Computed values

HfBCl (P-3m1) | r2SCAN meta-GGA | unit-cell volume (6 atoms): 94.14 Å³
La2NiTiO6 (R-3) | CHGNet 0.3.0 (machine-learned potential) (remark: not the ground state) | unit-cell volume (hexagonal axes): 369.9 Å³ | number of formula units Z: 3
PtBi2I (Pmma) | r2SCAN meta-GGA | volume of the conventional unit cell: 242.6 Å³ | number of formula units Z: 2
Ru3CuAl2 (P-3m1) | SevenNet-0 (machine-learned potential) | unit cell volume: 81.86 Å³ | number of atoms in the cell: 6